Simulation summary

Within DFT (r2SCAN), Ti5Ge3O (P6_3/mcm) is found to have an isochoric heat capacity (50 K) of 27.0 J/(mol K), an isochoric heat capacity (100 K) of 99.0 J/(mol K), an isochoric heat capacity (200 K) of 174.6 J/(mol K), an isochoric heat capacity (298 K) of 198.9 J/(mol K), an isochoric heat capacity (600 K) of 217.8 J/(mol K) and an isochoric heat capacity (1000 K) of 222.3 J/(mol K). Within a learned potential, harmonic, on a structure that the potential relaxed and DFT didn't, La3OsSi2 (Pnma) is found to have a ratio of the lowest phonon gap's upper edge to its lower (1 if there is no gap) by a learned potential of 1.53, a zero-point energy by a learned potential of 26.8 meV per atom and a vibrational entropy at 298 K by a learned potential of 233.4 J/(mol K). Within DFT (r2SCAN), Ba3LaAu2Ga6 (P6/mmm) is found to have an energy above hull of 60 meV/atom, a cohesive energy of 3.48 eV/atom, a states at Fermi level of 0.71 per eV per atom, an unenhanced Sommerfeld coefficient of 20.2 mJ/(mol K²), a density of 6.87 g/cm³ and a formation energy with spin-orbit coupling of -0.663 eV/atom. LaMgZn2In (I-4m2) was studied in DFT (r2SCAN), where its energy above hull equals 0.0 meV/atom, its cohesive energy equals 2.63 eV/atom, its states at Fermi level equals 0.48 per eV per atom, its unenhanced Sommerfeld coefficient equals 5.65 mJ/(mol K²) and its density equals 6.04 g/cm³. L21 ScCo2Sn (under 10 GPa) was studied in PBEsol+DMFT, where its electronic heat capacity coefficient γ equals 30.740 mJ/(mol K²). Mg8Pt2Ga (C2/m) was studied in DFT (r2SCAN), where its energy above hull equals 20 meV/atom, its cohesive energy equals 3.01 eV/atom, its states at Fermi level equals 0.29 per eV per atom, its unenhanced Sommerfeld coefficient equals 7.6 mJ/(mol K²), its density equals 5.20 g/cm³ and its formation energy with spin-orbit coupling equals -0.461 eV/atom. Within PBEsol+DMFT, AgNiIn3 (P3m1) is found to have an electronic heat capacity coefficient γ of 3.620 mJ/(mol K²). Within PBEsol+DMFT, GeNb2SiSb2 (P-4m2) is found to have an electronic heat capacity coefficient γ of 3.240 mJ/(mol K²).